First-principles data

compound  space group  theory  result
VRh3  Pm-3m  DFT-PBEsol  unit cell volume (4 atoms) 53.42 Å³
B19 MoIr  -  DFT (r2SCAN)  unit cell volume (4 atoms) 59.17 Å³
FeNi2  Cmcm  MACE-MPA-0 (machine-learned potential)  volume of the unit cell 135.6 Å³; number of atoms in the cell 12
NiSe2  P-3m1  r²SCAN+D3(BJ)  unit cell volume 53.78 Å³; number of formula units Z 1; volume per atom 17.93 Å³
VW2N3  R32  DFT (LDA)  unit-cell volume (hexagonal axes, 18 atoms) 169.4 Å³; volume per atom 9.411 Å³
Au2Ag5  C2/m  r²SCAN+rVV10  cell volume 237.9 Å³; number of atoms in the cell 14
Y2InN  Cmcm  DFT (r2SCAN)  unit cell volume 328.5 Å³; number of atoms in the cell 16; volume per atom 20.53 Å³
TaW3Cu2  Cmmm  r²SCAN+rVV10  unit cell volume 177.4 Å³; number of atoms in the cell 12
Ni6N  P-31m  MACE-MPA-0 (machine-learned potential)  unit cell volume (Z = 1) 70.98 Å³
In2O3 (indium oxide)  C2/m  DFT-PBEsol  unit cell volume (20 atoms) 264.6 Å³
ordered Ta0.5Nb0.5S4  P422  TPSS  unit cell volume (10 atoms) 189.3 Å³
In4Ga2TeSe5  Cm  PET-OMat-S+D3(BJ) (machine-learned potential)  volume of the unit cell 685.7 Å³; number of atoms in the cell 24
Sc2IrRu3As4  C222  DFT-PBEsol  volume of the conventional unit cell (Z = 2) 330.4 Å³
NaTlO2  I41/amd  SevenNet-l3i5+D3(BJ) (machine-learned potential)  volume of the unit cell (16 atoms) 217.7 Å³
orthorhombic lanthanum scandate  Pnma  DFT (r2SCAN)  cell volume 266.4 Å³; number of formula units Z 4
CsTlTiBr6  P3m1  DFT-PBE  cell volume 332.5 Å³; number of formula units Z 1
K2PtSe2  Immm  r²SCAN+rVV10  unit cell volume (Z = 2) 263.9 Å³; volume per atom 26.39 Å³
CaLaGa3O7  P21  DFT (r2SCAN)  cell volume V 333.1 Å³; number of atoms in the cell 24
Zr4W3Re5  R-3m  DFT-PBEsol  cell volume (hexagonal axes, Z = 3) 629.3 Å³
BiSe2  P-3m1  rev-vdW-DF2  unit cell volume 80.73 Å³; number of formula units Z 1; volume per atom 26.91 Å³
CuNiAlF6  P321  PBE+U  volume of the unit cell (27 atoms) 310.8 Å³
thiospinel CuRh2S4  -  DFT (r2SCAN)  conventional cell volume 942.5 Å³; number of formula units Z 8
NaAlPb2O6  R3  HISS+SOC  volume of the conventional unit cell (hexagonal axes) 354.0 Å³; number of formula units Z 3
Sc5Ru4Cd  P4/mmm  DFT (r2SCAN)  conventional cell volume (10 atoms) 174.4 Å³; volume per atom 17.44 Å³